r²SCAN predicts that MgZr2Au3 [P4/mmm] has a softest optical mode frequency at q = 0 (negative if unstable) of 56.91 cm^-1. PET-MAD-S 1.6 (machine-learned potential) gives Ca2CdNSb [P4/mmm] (at the lattice parameters of Ca2ZnNSb) a softest optical mode frequency at q = 0 (negative if unstable) of -63.13 cm^-1. GGA-PBEsol predicts that K2LiIrCl6 [I4/m] has a softest optical mode frequency at q = 0 (negative if unstable) of -66.56 cm^-1, a direction-averaged optical dielectric constant of 3.647 and a directionally averaged long-wavelength refractive index of 1.910. r²SCAN predicts that Ra2ZnSeO6 [Fm-3m] (at the lattice parameters of Ra2ZnTeO6) (remark: doubtful: two programs disagree under PBEsol) has a softest optical mode frequency at q = 0 (negative if unstable) of -98.08 cm^-1. PET-OMat-S (machine-learned potential) gives VMnAl2 [F-43m] (-3% [110] uniaxial strain, lateral dimensions fixed) a softest optical mode frequency at q = 0 (negative if unstable) of 193.0 cm^-1. r²SCAN predicts that HgIn4As4Te [R3m] has a softest optical mode frequency at q = 0 (negative if unstable) of 18.80 cm^-1. PET-OMAD-S (machine-learned potential) predicts that Y2ZnSb4 [P-4m2] has a softest optical mode frequency at q = 0 (negative if unstable) of 62.19 cm^-1. PET-MAD-S 1.6 (machine-learned potential) predicts that MgPbBeSnTe4 [P2/m] has a softest optical mode frequency at q = 0 (negative if unstable) of -141.4 cm^-1. r²SCAN gives YOBr [P4/nmm] a softest optical mode frequency at q = 0 (negative if unstable) of 65.87 cm^-1, a direction-averaged optical dielectric constant of 3.780, a directionally averaged long-wavelength refractive index of 1.944 and a refractive index difference n_e − n_o of -0.168. MACE-MPA-0 (machine-learned potential) gives MgInGa4Se8 [F-43m] a softest optical mode frequency at q = 0 (negative if unstable) of 27.14 cm^-1. DFT-LDA gives ordered GaP0.2As0.8 [I-4] a softest optical mode frequency at q = 0 (negative if unstable) of 93.66 cm^-1. r²SCAN gives CdI2-type palladium ditelluride (uniaxial strain ε = -0.75% along [0001]) a softest optical mode frequency at q = 0 (negative if unstable) of 75.55 cm^-1.